Calculated properties

r²SCAN+rVV10 with dielectric-dependent hybrid r²SCAN band edges gives ZnSnAs2(100) (I-42d)/GaSb(100) (F-43m), lattice match 2 (remark: not checked against measurements) a valence band offset of the film with respect to the substrate of -0.33 eV and a conduction band offset of the film with respect to the substrate of -0.28 eV. HSE gives Tm_Ba in Ba2AlNbO6 (barium aluminum niobate) (Fm-3m) (remark: further charges may be stable; 4f levels left out) a (1+/0) charge transition level above the VBM of 3.89 eV and a donor ionization energy (1+/0) of 0.59 eV. r²SCANh predicts that SiO2 (silicon dioxide) (P1) has a calculated band gap Eg of 7.36 eV. Experimentally, SiO2 (phase not stated) has a band gap of 9.0 eV (indirect). r²SCAN+rVV10 gives C8H8Br2CoN4 (I4122) an electric field gradient Vzz at Co of -12.4 ×10²¹ V/m², an EFG asymmetry (Co) of 0.50, a magnitude of the Co quadrupole coupling constant of 126 MHz, a frequency of the uppermost Co NQR line of 26.4 MHz, an electric field gradient Vzz at N of -6.84 ×10²¹ V/m² and an EFG asymmetry (N) of 0.21.